Pt2NiSi4 (R-3m) by PBEsol+DMFT -> electronic heat capacity coefficient γ 5.810 mJ/(mol K²)
trigonal AgAu2Ga2Sr (#164) by DFT-r2SCAN -> energy above hull 35 meV/atom, cohesive energy 3.36 eV/atom, states at Fermi level 0.34 per eV per atom, unenhanced Sommerfeld coefficient 4.80 mJ/(mol K²), density 9.54 g/cm³, formation energy with spin-orbit coupling -0.509 eV/atom
monoclinic Mg2Te3Zn (#9) by r2SCAN+rVV10 -> vibrational entropy (50 K) 40.8 J/(mol K), vibrational entropy (100 K) 96.0 J/(mol K), vibrational entropy (200 K) 178.2 J/(mol K), vibrational entropy (298 K) 233.4 J/(mol K), vibrational entropy (600 K) 334.8 J/(mol K), vibrational entropy (1000 K) 411.0 J/(mol K)
tetragonal MnNSiY (100) (#129), d_slab = 3.6 Å by PBEsol+DMFT -> electronic heat capacity coefficient γ 25.164 mJ/(mol K²)
CoNi2InSb (P-6m2), +1.5% uniaxial strain along [1-100] by PBEsol+DMFT -> electronic heat capacity coefficient γ 17.335 mJ/(mol K²)
monoclinic C3NO2Zr6 (#12) by DFT-r2SCAN -> energy above hull 14 meV/atom, cohesive energy 7.45 eV/atom, states at Fermi level 0.26 per eV per atom, unenhanced Sommerfeld coefficient 7.4 mJ/(mol K²), density 6.90 g/cm³
hexagonal AsLaNi (#187) by DFT-r2SCAN -> energy above hull 62 meV/atom, cohesive energy 4.98 eV/atom, states at Fermi level 0.44 per eV per atom, unenhanced Sommerfeld coefficient 3.09 mJ/(mol K²), density 7.33 g/cm³
monoclinic Ga3In6Zn (#14) by DFT-r2SCAN -> cohesive energy 2.40 eV/atom, states at Fermi level 0.36 per eV per atom, unenhanced Sommerfeld coefficient 8.4 mJ/(mol K²), density 6.89 g/cm³
Ca5Zn2Ga (I4/mcm) by DFT-r2SCAN -> energy above hull 1 meV/atom, cohesive energy 2.31 eV/atom, states at Fermi level 0.59 per eV per atom, unenhanced Sommerfeld coefficient 11.12 mJ/(mol K²), density 2.86 g/cm³
LaNbN2 (Pnma) by DFT-r2SCAN -> energy above hull 11 meV/atom, cohesive energy 6.44 eV/atom, states at Fermi level 0.31 per eV per atom, unenhanced Sommerfeld coefficient 2.92 mJ/(mol K²), density 7.64 g/cm³
tetragonal As2CuKMn (#119) by DFT-r2SCAN -> energy above hull 8 meV/atom, cohesive energy 3.20 eV/atom, states at Fermi level 0.32 per eV per atom, unenhanced Sommerfeld coefficient 3.75 mJ/(mol K²), density 4.63 g/cm³
monoclinic BaBi2 (#12) by r2SCAN+rVV10 -> energy above hull 87 meV/atom, cohesive energy 3.17 eV/atom, states at Fermi level 0.47 per eV per atom, unenhanced Sommerfeld coefficient 3.33 mJ/(mol K²), density 7.86 g/cm³, formation energy with spin-orbit coupling -0.739 eV/atom